optB88-vdW run on Pb2SnGeP4 (space group I-4) finished: volume of the conventional unit cell = 431.2 Å³, number of formula units Z = 2
SevenNet-l3i5 (machine-learned potential) run on Ag2AlFeS4 (space group I-4) finished: unit cell volume (Z = 2) = 349.7 Å³
GFN1-xTB (tight binding) run on cubic boron monoarsenide (space group F-43m) finished: conventional cell volume = 104.5 Å³, number of formula units Z = 4
PBEsol run on AgZrPd2 (space group P63/mmc) finished: cell volume = 139.8 Å³, number of formula units Z = 2
HSE06 run on zinc(II) oxide (ZnO) (space group P3m1) finished: conventional cell volume = 119.4 Å³, number of formula units Z = 5
PET-OMat-S (machine-learned potential) run on FeCo7 (space group Pmmm) finished: unit cell volume (Z = 1) = 87.78 Å³
EAM (force field) run on fcc nickel finished: unit cell volume (4 atoms) = 43.61 Å³
r2SCAN run on Li7Au2 (space group P-3m1) finished: unit cell volume = 140.4 Å³, number of formula units Z = 1, volume per atom = 15.60 Å³
AM05 run on W2Co (space group I4/mcm) finished: cell volume V = 165.1 Å³, number of formula units Z = 4
r2SCAN run on Ag4CaAs2 (space group R-3m) finished: unit-cell volume (hexagonal axes, 21 atoms) = 417.5 Å³
PBEsol run on NbTaV (space group Imma) finished: unit cell volume = 199.0 Å³, number of atoms in the cell = 12
r2SCAN+rVV10 run on K2U2ZrSe6 (space group C2/m) finished: volume of the unit cell (22 atoms) = 674.3 Å³
PET-MAD-S 1.6 (machine-learned potential) run on InGaPSb (space group P21/m) finished: cell volume V = 185.8 Å³, number of atoms in the cell = 8
r2SCAN run on Al5Ga3N8 (space group C222) finished: conventional cell volume = 277.8 Å³, number of formula units Z = 2
SevenNet-l3i5 (machine-learned potential) run on Ni4Pd3Al (space group Fmmm) finished: cell volume (32 atoms) = 415.1 Å³, volume per atom = 12.97 Å³
PBE0 run on NdIr2 (space group Fd-3m) finished: volume of the conventional unit cell = 443.0 Å³, number of formula units Z = 8
r2SCAN run on PtGa5Al3O14 (space group P1) finished: unit cell volume (23 atoms) = 218.5 Å³
r2SCAN run on LuW2B4 (space group Immm) finished: cell volume = 145.5 Å³, number of atoms in the cell = 14, volume per atom = 10.39 Å³
r2SCAN run on RuPdGeSi (space group Pmn21) finished: unit cell volume (Z = 2) = 116.9 Å³
LDA run on hexagonal diamond elemental silicon (space group P63/mmc) finished: unit cell volume (4 atoms) = 78.40 Å³
PET-OMat-S (machine-learned potential) run on tripotassium nitride (K3N) (space group P63/mmc) finished: conventional cell volume = 225.5 Å³, number of formula units Z = 2, volume per atom = 28.19 Å³
r2SCANh run on PbSn2Se3 (space group Immm) finished: unit cell volume = 338.1 Å³, number of atoms in the cell = 12, volume per atom = 28.17 Å³
vdW-DF2 run on ε-FeSi (space group P213) finished: volume of the conventional unit cell = 93.81 Å³, number of atoms in the cell = 8
r2SCAN+D3(BJ)-ATM run on RbAuO (space group I4/mmm) finished: conventional cell volume (24 atoms) = 567.0 Å³
MACE-MPA-0 (machine-learned potential) run on In2AlGa3P6 (space group P1) finished: volume of the conventional unit cell (Z = 1) = 272.7 Å³
HSE06 run on BeZnTe2 (space group I-42d) finished: unit cell volume (16 atoms) = 406.6 Å³
SevenNet-l3i5 (machine-learned potential) run on CoNi2Pt (space group P2/m) finished: unit cell volume = 48.98 Å³, number of formula units Z = 1
PBE run on ε-dititanium nitride finished: volume of the conventional unit cell = 74.40 Å³, number of atoms in the cell = 6, volume per atom = 12.40 Å³
r2SCAN+rVV10 run on Ce2BiO6 (space group I4/mmm) finished: cell volume (Z = 2) = 239.8 Å³
r2SCAN+rVV10 run on MoMnTe4 (space group P-3m1) finished: cell volume V (6 atoms) = 158.8 Å³
HSE06 run on SrAgBi (space group I41md) finished: unit cell volume = 382.0 Å³, number of atoms in the cell = 12
r2SCAN run on In6BiSb2Se3 (space group C2/m) finished: conventional cell volume (24 atoms) = 647.5 Å³, volume per atom = 26.98 Å³